Computed values

HSE12s run on Ag3LaO4 (space group Pm-3n) finished: unit cell volume (16 atoms) = 226.9 Å³, volume per atom = 14.18 Å³
SevenNet-0 (machine-learned potential) run on ordered Mg0.4Cd0.6Se0.1S0.3Te0.6 (space group C2) finished: unit cell volume (40 atoms) = 1265 Å³
HSEsol run on GaHg2AgSe2S2 (space group Cm) finished: cell volume V (16 atoms) = 392.0 Å³
r²SCAN run on YHf2Nb (space group Pmm2) finished: volume of the conventional unit cell (Z = 1) = 92.41 Å³